Computed values

Q: What does HSEsol give for Cd4Se3S in Pmn21?
A: The magnetization M is 0.0 μB/atom.

Task: estimate the DFT (r2SCAN) result for Y₃InAs₄ in Pm3̄m.
Answer: magnetization M 0.0 μB/atom

Q: What does DFT (r2SCAN) give for Rb₃TeF₈ in I4̄2m?
A: The magnetization M is 0.0 μB/atom.

Task: estimate the DFT (r2SCAN) result for VAlF5 in Immm.
Answer: magnetization M 0.4 μB/atom

Q: What does rev-vdW-DF2 give for U₂RhTl₈ in P4/mmm?
A: The magnetization M is 0.4 μB/atom.

Task: estimate the DFT (r2SCAN) result for CoRuIr₃ in C2/m.
Answer: magnetization M 0.5 μB/atom

Task: estimate the hybrid DFT (HSE06) result for Cd₈Se₇S in F4̄3m.
Answer: magnetization M 0.0 μB/atom

Q: What does rev-vdW-DF2 give for MnN₂S₂ in P3̄m1?
A: The magnetization M is 0.6 μB/atom.